Co3 Ge4 Ir1 La4 (I-42m) by hybrid DFT (HSE06) (remark: another spin order may be lower) → magnetic moment per formula unit 5.55 μB
Bi1 Cu3 Mg2 O6 (C2/m) by hybrid DFT (HSE06) → magnetic moment per formula unit 0.00 μB
S4 Sc1 Ta1 (P2/m) by optB86b-vdW → magnetic moment per formula unit 0.00 μB
Bi2 Sr9 Te6 (P21/c) by r²SCAN+rVV10 → magnetic moment per formula unit 0.00 μB